First-principles data

compound; space group; case; method; remark; result
BaSrPd; C2/m; -; r2SCAN+rVV10; -; "PDOS(E_F) of barium 5d orbitals per eV per atom of Ba 0.42; PDOS(E_F) of strontium 4d orbitals per eV per atom of Sr 0.30; PDOS(E_F) of palladium 4d orbitals per eV per atom of Pd 0.027"
Co3Si4O10(OH)2; P-1; -; r2SCAN+U+rVV10; -; "exfoliation energy normalised by in-plane area 15.8 meV/Å²; E_exf (no vdW term) 2.6 meV/Å²"
C11H12OS2; P-1; -; r2SCAN+rVV10; -; "energy above the convex hull 140 meV atom⁻¹; atomization energy per atom 4.79 eV/atom; density ρ 1.41 g/cc"
CeMg3; Fm-3m; -; DFT (r2SCAN); metallic, and in good metals electrons carry most of the heat; "Pugh ratio (K/G) 1.21; v_l 4.74 km/s; transverse elastic wave velocity v_t 2.97 km/s; average speed of sound 3.27 km/s; Debye temperature 330 K; minimum lattice thermal conductivity 0.68 W m-1 K-1"
zincite (ZnO); -; -; DFT (r2SCAN); -; "vibrational free energy at 50 K 59 meV atom⁻¹; vibrational free energy at 100 K 57 meV atom⁻¹; vibrational free energy at 200 K 46 meV atom⁻¹; vibrational free energy at 298 K 27 meV atom⁻¹; vibrational free energy at 600 K -68 meV atom⁻¹; vibrational free energy at 1000 K -251 meV atom⁻¹"
BaHBr; P4/nmm; holes; r2SCAN + spin-orbit coupling; -; "Seebeck coefficient α for a doping density of 1e+18/cm³ at 300 K 529 μV/K; Seebeck coefficient α for a doping density of 1e+19/cm³ at 300 K 333 μV/K; Seebeck coefficient α for a doping density of 1e+20/cm³ at 300 K 154 μV/K; Seebeck coefficient α for a doping density of 1e+21/cm³ at 300 K 50 μV/K"
FeAl2TeO8; Cmmm; temp. 300 K; r2SCAN+U; -; "median v_g of heat-carrying phonons along the κ_max direction 4.2 km/s; median lifetime of the phonons responsible for heat conduction along the easiest heat-flow direction 12 ps"
BaTh3As4; R-3m; -; r2SCAN+rVV10; -; net spin moment 0.00 Bohr magnetons per atom
CoRu3As8; P2/m; -; DFT (r2SCAN); -; "imaginary part of the interband dielectric function at 0.5 eV 6.0; imaginary part of the interband dielectric function at 0.75 eV 4.7; imaginary part of the interband dielectric function at 1 eV 4.4; imaginary part of the interband dielectric function at 1.25 eV 6.0; imaginary part of the interband dielectric function at 1.5 eV 9.1; imaginary part of the interband dielectric function at 2 eV 11"
F-43m CuCl(110) on I-42d ZnSiAs2(110); -; -; r2SCAN+rVV10; this method missed its lab check; "valence band offset E_v(CuCl) − E_v(ZnSiAs2) 0.19 eV; conduction band offset E_c(CuCl) − E_c(ZnSiAs2) -0.25 eV"
Nb5N6; P6_3/mcm; (10-12) face; DFT (r2SCAN); -; surface energy γ 1.98 J/m^2
ZrRh2; Pnma; -; DFT (r2SCAN); -; "imaginary part of the interband dielectric function at 0.5 eV 73; imaginary part of the interband dielectric function at 0.75 eV 58; imaginary part of the interband dielectric function at 1 eV 43; imaginary part of the interband dielectric function at 1.25 eV 40; imaginary part of the interband dielectric function at 1.5 eV 33; imaginary part of the interband dielectric function at 2 eV 24"